First-principles data

r2SCAN predicts that D03 CrFe3 has a magnetic moment of 1.43 μB per atom.

r2SCAN+SOC gives electrons in Sr2SnO4 in Cmce a (S²σ/τ)_max at room temperature of 2.6 ×10¹⁰ W/(m K² s), a (S²σ/τ)_max at T = 600 K of 7.3 ×10¹⁰ W/(m K² s) and a (S²σ/τ)_max at T = 900 K of 13 ×10¹⁰ W/(m K² s).

r2SCAN gives Ni5As in C2/m a N(EF) of 1.05 per eV per atom.

r2SCAN+U+rVV10 predicts that CaMn2Si4O12 in P-1 has an energy cost of exfoliation per unit area (ΔE_exf) of 15.8 meV/Å^2.

r2SCAN gives Y3Rh3Ga8 in Immm a max. phonon frequency of 258 1/cm, an average phonon frequency ⟨ω⟩ of 149 1/cm, a Debye temperature θD from the average phonon frequency of 286 K, a maximum phonon gap of 0 1/cm, a phonon zero-point energy EZP of 27.7 meV/atom and a cV(298 K) of 0.294 J/(g K).

r2SCAN+rVV10 predicts that CoGa(111) grown on TlInSe2(100) (remark: this method failed a lab check: work of separation) has an ideal work of separation of 1.65 J/m².

Experimentally, BaB2O4 (R3c) has a refractive index of 1.67 (single crystal). Experimentally, BaB2O4 (β, R3c) has a size of the birefringence of 0.113 (single crystal, at 1014 nm). r2SCAN shifted to the HSE06 gap gives BaB2O4 in Imma a static index of refraction (electronic only) of 1.72, an optical dielectric constant of 2.94, a 589 nm refractive index of 1.73, a long-wavelength birefringence of 0.019, an optical birefringence at 589 nm of 0.019 and a reciprocal dispersive power of 81.

PBEsol predicts that Fe2Ni3Ge in P-3m1 (remark: doubtful: the cells may differ in a second way, such as a distortion that only some of them made, so their differences needn't come from the stated change) has a 589 nm reflectivity of 56.19 %, a 589 nm refractive index of 2.640, an optical extinction coefficient at a wavelength of 589 nm of 3.295, a 193 nm refractive index of 1.703 and an optical extinction coefficient at a wavelength of 193 nm of 2.138.

r2SCAN+rVV10 shifted to the HSE06 gap gives C20H28Cd3N2O20 in P-1 a refractive index at 589 nm for light polarized at 30° to a of 1.55, a refractive index approximately perpendicular to (001) at a wavelength of 589 nm of 1.85 and a refractive index at 589 nm in a direction 48° from the b axis of 1.86.

r2SCAN+U gives Tl2Mn2O7 in Fd-3m a principal EFG component Vzz at the Tl site of -22.0 ×10²¹ V/m², an asymmetry parameter of the electric field gradient at Tl of 0.00, a principal EFG component Vzz at the Mn site of 1.77 ×10²¹ V/m², an asymmetry parameter of the electric field gradient at Mn of 0.00, an absolute value of the nuclear quadrupole coupling constant of manganese of 14.1 MHz and a highest ν_NQR(Mn) of 4.23 MHz.

r2SCAN+rVV10 shifted to the HSE06 gap predicts that CsLiHgTe2 in I-4m2 has a RI at 589 nm (polarization ⊥ c) of 3.07 and a refractive index nc at 589 nm of 2.92.

r2SCAN gives Fe4Rh3Pt in Pmma a magnetic moment at the Pt site of 0.48 Bohr magnetons.

r2SCAN gives Y5Te in P4/mmm a N(EF) of 0.82 per eV per atom.

r2SCANh gives Mg32C15P in Im-3m a theoretical density of 2.52 g/cm³ and an E_compound − E_competing phases of 182 meV/atom.

r2SCAN gives the Au3Zn/4H-SiC(000-1) interface an interfacial energy γ of 1.61 J/m².

r2SCAN gives Sc4GeS2 in Cmcm a free-carrier plasma frequency of 2.41 eV, an rms band velocity at the Fermi level of 2.57 ×10⁵ m/s, a product of resistivity and mean free path of 23.5 ×10⁻¹⁶ Ω m², a ħω_p,min of 1.97 eV, a Drude plasma energy (maximum over directions) of 2.70 eV and a ρλ product along the best axis of 19.1 ×10⁻¹⁶ Ω m².

r2SCAN+rVV10 predicts that Rb2MgU2Te6 in C2/m has a formation energy of -1.10 eV/atom.

r2SCAN predicts that BaCoAl4Si2 in P4/mmm has a N(EF) of 0.29 per eV per atom.

r2SCAN predicts that Na2Zn2Si2O7 in Ama2 has a frequency of the highest polar LO mode of 1046 1/cm.

r2SCAN shifted to the HSE06 gap predicts that Li2TiS3 in C2/m has a calculated absorption onset energy minus bandgap of 0.34 eV, an optical absorption edge at 10 μm⁻¹ (direct transitions only) of 2.08 eV, a coefficient of direct absorption for 589 nm light of 14 per μm and an ideal solar cell efficiency for a 0.5 μm thick absorber with direct absorption only of 18.9 %.

r2SCAN gives Ba2AgZn6Al in C2/m a principal EFG component Vzz at the Al site of 1.13 ×10²¹ V/m², an asymmetry parameter of the electric field gradient at Al of 0.40, an absolute value of the nuclear quadrupole coupling constant of aluminum of 4.00 MHz and a highest ν_NQR(Al) of 1.16 MHz.

r2SCAN gives Ba2Ca2P2O in I4/mmm a mean atomic volume of 25.8 A^3/atom.

HSE06+SOC predicts that n-type conduction in Ag2VO2(AsO4) in P-1 has a (S²σ/τ)_max at room temperature of 15 ×10¹⁰ W/(m K² s), a (S²σ/τ)_max at T = 600 K of 24 ×10¹⁰ W/(m K² s) and a (S²σ/τ)_max at T = 900 K of 28 ×10¹⁰ W/(m K² s).

r2SCAN predicts that Ca2Ag3Au in Cm has a N(EF) of 0.33 per eV per atom.

r2SCAN gives La8AgIn2 in Immm a hyperbolic bandwidth of 0.00 eV and a ⟨ε2^inter⟩ (800–2500 nm) of 49.

r2SCAN+rVV10 gives CuSe3I in R-3m a B/G ratio of 1.79, a longitudinal elastic wave velocity (vl) of 2.91 km s⁻¹, a transverse speed of sound of 1.65 km s⁻¹, a Debye velocity of 1.83 km s⁻¹, a TD of 182 K and a minimum phonon thermal conductivity of 0.38 W/(m K).

r2SCAN+U predicts that Ca2YFe4SbO12 in P-1 has a spin splitting between the valence band edges of 0.06 eV and a conduction band edge splitting ΔEc between spin channels of 0.59 eV.

r2SCAN predicts that Hf2ZrPd4As4 in Pm has a number of electrons in occupied 4s states per As atom of 1.5, a band center ε_4s − EF of occupied As states of -12.06 eV, a number of electrons in occupied 4p states per As atom of 3.7 and a band center ε_4p − EF of occupied As states of -4.16 eV.

r2SCAN+SOC gives electrons in Hg4ZnTe5 in R3m (remark: The undoped crystal's own electrons and holes change the coefficient by 10 μV/K or more up to 10¹⁸ per cm³ at 300 K, up to 10¹⁹ at 600 K and up to 10¹⁹ at 900 K, and the second set's often at heavier doping and lower temperature too. Those values hang on the overlap, and on giving electrons and holes the same relaxation time. r2SCAN can close a real gap) a Seebeck coefficient at 600 K and a carrier concentration of 1e+18 cm⁻³ of -70 μV K⁻¹ and a Seebeck coefficient at 600 K and a carrier concentration of 1e+19 cm⁻³ of -90 μV K⁻¹.

rVV10 predicts that a nanosheet of ordered GeSb2S0.5Te3.5 in Pm (2-layer slab) has a cleaving energy of 0.53 J/m².

PBEsol predicts that Ce2CuAgO2S2 in P21/m (2:2 superlattice) has a mean atomic volume of 16.3 A^3/atom.

r2SCAN gives the (100) surface of ScPd in Pm-3m (ending in Sc over Pd) a WF of 3.60 eV.